* orthorhombic TiO$_2$ (space group Pnma, No. 62): SevenNet-l3i5 (machine-learned potential) volume of the conventional unit cell 205.7 Å³, number of atoms in the cell 12
* Dy4IrAl (space group F-43m): r2SCAN volume of the conventional unit cell 2426 Å³, number of formula units Z 16, volume per atom 25.27 Å³
* monoclinic Bi$_2$Sb$_2$Se$_3$STe$_2$ (space group Pm, No. 6): PBE+D3(BJ) volume of the conventional unit cell 285.1 Å³, number of formula units Z 1
* triclinic AlPTeSe$_3$ (space group P1, No. 1): r2SCAN+D3(BJ) volume of the conventional unit cell (6 atoms) 166.0 Å³
* Ni2CuAg5 (space group P2/m): EAM (force field) volume of the conventional unit cell (8 atoms) 122.5 Å³
* hexagonal Re$_8$BC (space group P$\bar{6}$m2, No. 187): r2SCAN volume of the conventional unit cell 129.4 Å³, number of atoms in the cell 10
* monoclinic Ga$_3$AlP$_2$Sb$_2$ (space group Cm, No. 8): r2SCAN volume of the conventional unit cell 393.5 Å³, number of formula units Z 2, volume per atom 24.60 Å³
* tetragonal NaHgP (space group P4/nmm, No. 129): MACE-MPA-0 (machine-learned potential) volume of the conventional unit cell (Z = 2) 142.4 Å³
* In4NAs3 (space group Pmm2): LDA volume of the conventional unit cell 188.3 Å³, number of atoms in the cell 8
* Pd3Pt (space group I4/mmm): r2SCAN volume of the conventional unit cell 120.2 Å³, number of atoms in the cell 8
* monoclinic C$_{10}$H$_{16}$N$_6$NiO$_6$ (space group P2$_1$/c, No. 14): r2SCAN+rVV10 volume of the conventional unit cell 731.6 Å³, number of formula units Z 2
* rhombohedral CsZrAsS (space group R3m, No. 160): HSE06 volume of the conventional unit cell (hexagonal axes) 328.8 Å³, number of atoms in the cell 12